DFT results

compound, symmetry, system, functional, remark, "E_f(q = +3, E_F = E_VBM) [eV]", "E_f(q = +2, E_F = E_VBM) [eV]", "E_f(q = +1, E_F = E_VBM) [eV]", "E_f(q = 0, E_F = E_VBM) [eV]", "E_f(q = -1, E_F = E_VBM) [eV]"
ordered In0.5Al0.5P, I-42d, "P self-interstitial (P_i), Δμ at the growth limit of lowest defect ΔH_f", r2SCAN with HSE06 band edges, further charges may be stable, 1.85, 1.97, 2.09, 3.22, 4.68